First-principles data

We ran PBEsol on CuCo3CaB (space group P6/mmm) (ε_biax = +1.5% in the (0001) plane) and found that its strain normal to the (0001) plane is -1.318 %.

We ran r2SCAN on disilver oxide (space group R-3m) (ε_biax = +1.2% in the (0001) plane) and found that its strain normal to the (0001) plane is -1.354 %.

We ran HSE06 on Mg2Cd5Te7 (space group R3m) (+0.75% biaxial strain in the (0001) plane) and found that its strain normal to the (0001) plane is -0.583 %.

When Bi3SbSeTe5 (space group R3m) (ε_biax = +1% in the (0001) plane) is calculated with HSE06+D3, the strain normal to the (0001) plane is -1.123 %.

We ran r2SCAN on Zn2CdBeS4 (space group R3m) (ε_biax = -1.5% in the (0001) plane) and found that its strain normal to the (0001) plane is 0.895 %.

When Sn5SiGe6 (space group P3m1) (ε_biax = -3% in the (0001) plane) is calculated with r2SCAN, the strain normal to the (0001) plane is 1.391 %.

When Zn2Mg3O5 (space group R-3m) (ε_biax = -0.8% in the (0001) plane) is calculated with r2SCAN, the strain normal to the (0001) plane is 0.433 %.